DFT results

## Sr2CuIn7 [P-4m2]
r2SCAN meta-GGA results
number of electrons in occupied 3d states per Cu atom: 9.8
barycentre of the filled part of the Cu 3d band referenced to the Fermi energy: -2.65 eV
number of electrons in occupied 5s states per In atom: 1.1
barycentre of the filled part of the In 5s band referenced to the Fermi energy: -5.93 eV
number of electrons in occupied 5p states per In atom: 2.4
barycentre of the filled part of the In 5p band referenced to the Fermi energy: -2.89 eV

## C10H8CdN2O2S2 [P21/c]
r2SCAN+rVV10 results
number of electrons in occupied 2p states per C atom: 2.6
carbon 2p band centre (filled states only, valence band top at zero): -5.68 eV
number of electrons in occupied 2p states per O atom: 4.6
oxygen 2p band centre (filled states only, valence band top at zero): -3.67 eV
number of electrons in occupied 3p states per S atom: 4.5
sulfur 3p band centre (filled states only, valence band top at zero): -2.65 eV